Calculated properties

DFT-PBEsol predicts that SnGeSe<sub>2</sub> [R-3m] has a volume of the unit cell (hexagonal axes) of 284.7 Å³ and a number of formula units Z of 3.

r²SCAN+D3(BJ) gives TiNb<sub>2</sub>Ru<sub>3</sub> [P-3m1] a volume of the unit cell of 90.76 Å³ and a number of atoms in the cell of 6.

r²SCAN-L predicts that ZrTiTa2Nb4Ge4 [I4mm] has a volume of the unit cell (24 atoms) of 419.8 Å³.

DFT-r2SCAN predicts that corundum-type In2O3 [R-3c] has a volume of the unit cell (hexagonal axes, Z = 6) of 382.5 Å³.

SCAN+rVV10 gives MnNiPdS<sub>6</sub> [P312] (remark: not the ground state) a volume of the unit cell (Z = 1) of 162.7 Å³ and a volume per atom of 18.08 Å³.

mBEEF gives CdAs<sub>2</sub> [I4<sub>1</sub>22] a volume of the unit cell (12 atoms) of 308.1 Å³.

DFT-PBE gives NbWO<sub>4</sub> [Cmmm] a volume of the unit cell of 139.5 Å³, a number of atoms in the cell of 12 and a volume per atom of 11.63 Å³.

DFT-PBEsol gives Nb<sub>2</sub>Al [I4/mmm] a volume of the unit cell (Z = 2) of 102.2 Å³ and a volume per atom of 17.04 Å³.

DFT-r2SCAN predicts that NaCaLa<sub>3</sub>O<sub>6</sub> [R-3c] has a volume of the unit cell (hexagonal axes, Z = 6) of 1006 Å³.

DFT-PBEsol predicts that wurtzite-derived Zn<sub>2</sub>PN<sub>3</sub> has a volume of the unit cell of 249.3 Å³ and a number of atoms in the cell of 24.

DFT-PBEsol gives Ca4RuSi [P4/nmm] a volume of the unit cell of 365.5 Å³ and a number of formula units Z of 2.

DFT-r2SCAN predicts that GdPd<sub>5</sub>As [P4/mmm] has a volume of the unit cell (Z = 1) of 119.6 Å³.

PET-MAD-S 1.6 (machine-learned potential) gives LiGaS<sub>2</sub> [I-42d] a volume of the unit cell of 320.0 Å³, a number of atoms in the cell of 16 and a volume per atom of 20.00 Å³.

WC predicts that AlSiP [P3m1] has a volume of the unit cell (Z = 2) of 124.6 Å³.

DFT-r2SCAN gives RbLiZnH4 [P21/m] a volume of the unit cell (14 atoms) of 198.8 Å³ and a volume per atom of 14.20 Å³.

DFT-r2SCAN predicts that KBaNb₂O₆ [Fm3̄m] has a volume of the unit cell of 530.8 Å³ and a number of formula units Z of 4.

DFT-r2SCAN gives NaSr3 [Pm-3m] a volume of the unit cell of 209.6 Å³ and a number of atoms in the cell of 4.

r²SCAN+rVV10 gives Hf<sub>9</sub>C<sub>8</sub>O<sub>2</sub> [R-3m] a volume of the unit cell (hexagonal axes) of 697.7 Å³, a number of formula units Z of 3 and a volume per atom of 12.24 Å³.

DFT-PBE gives CuAl<sub>3</sub> [I4/mmm] a volume of the unit cell of 121.8 Å³ and a number of formula units Z of 2.

PET-MAD-S 1.6 (machine-learned potential) gives CaMg<sub>3</sub> [P6<sub>3</sub>/mmc] a volume of the unit cell (8 atoms) of 215.1 Å³ and a volume per atom of 26.88 Å³.

r²SCAN+D3(BJ) gives C10H6Tl2F4N4 [C2/m] a volume of the unit cell of 636.0 Å³ and a number of atoms in the cell of 52.

optB88-vdW gives Cd<sub>4</sub>STe<sub>3</sub> [Cm] a volume of the unit cell of 522.1 Å³, a number of formula units Z of 2 and a volume per atom of 32.63 Å³.

DFT-r2SCAN gives InTi<sub>2</sub>OTe<sub>2</sub> [P4/mmm] a volume of the unit cell (6 atoms) of 139.4 Å³.

PET-OMat-S (machine-learned potential) gives Ru2NiSi6 [P-3m1] a volume of the unit cell (9 atoms) of 132.0 Å³.

MACE-MPA-0 (machine-learned potential) gives Mn<sub>3</sub>Fe<sub>2</sub>Co<sub>2</sub> [R-3m] a volume of the unit cell (hexagonal axes, Z = 3) of 224.5 Å³.

DFT-PBEsol predicts that cotunnite-type CaH<sub>2</sub> has a volume of the unit cell (12 atoms) of 136.8 Å³.

rev-vdW-DF2 predicts that Sn<sub>2</sub>ZnCdTe<sub>4</sub> [P3m1] has a volume of the unit cell of 280.4 Å³, a number of formula units Z of 1 and a volume per atom of 35.05 Å³.

WC predicts that Cd<sub>4</sub>HgS<sub>5</sub> [Imm2] has a volume of the unit cell of 501.8 Å³ and a number of formula units Z of 2.

DFT-PBEsol predicts that Si<sub>4</sub>Ge<sub>3</sub>Sn [P3m1] has a volume of the unit cell of 180.4 Å³ and a number of formula units Z of 1.

PET-OMAD-S (machine-learned potential) gives Ta<sub>2</sub>NbW<sub>5</sub> [Fmmm] a volume of the unit cell of 522.0 Å³, a number of atoms in the cell of 32 and a volume per atom of 16.31 Å³.

r²SCANh gives ilmenite-type ZnGeO<sub>3</sub> a volume of the unit cell (hexagonal axes) of 293.1 Å³ and a number of atoms in the cell of 30.

PET-OMat-S (machine-learned potential) gives Ba<sub>2</sub>LaFe<sub>3</sub>O<sub>9</sub> [P-3m1] a volume of the unit cell of 190.0 Å³, a number of formula units Z of 1 and a volume per atom of 12.67 Å³.